Crystal; Space group; Theory; Maximum acousto-optic figure of merit M2 for longitudinal waves [10⁻¹⁵ s³/kg]; max. Brillouin FOM (n⁷p²/ρv) [10⁻⁹ m² s/kg]; Orientation-averaged dn/dp [10⁻³ per GPa]; Maximum stress-optic constant C [per TPa]
Mg3 O11 Ta6; P-3m1, #164; r2SCAN+rVV10; 6.47; 86.0; 2.02; 7.34